Calculated properties

| Formula | Symmetry | Method | Calculated direct band gap [eV] |
|---|---|---|---|
| Al2TiO5 | Amm2 | HSE06 | 5.08 |
| hexagonal Ba3LaRu2O9 | P6_3/mmc | HSE06 | 1.78 |
| tetragonal Zn2O(CN2) | P-4m2 | r²SCAN+rVV10 | 2.86 |
| Sc2Si4O11 | P-1 | HSE06 | 6.71 |